- CaAg2Au4Sn (R-3m): DFT-r2SCAN imaginary part of the interband dielectric function at 3 eV 5.8, imaginary part of the interband dielectric function at 5 eV 4.4
- MgPdZr (P-62m, No. 189): DFT-r2SCAN imaginary part of the interband dielectric function at 0.5 eV 99, imaginary part of the interband dielectric function at 0.75 eV 42, imaginary part of the interband dielectric function at 1 eV 35, imaginary part of the interband dielectric function at 1.25 eV 34, imaginary part of the interband dielectric function at 1.5 eV 35, imaginary part of the interband dielectric function at 2 eV 18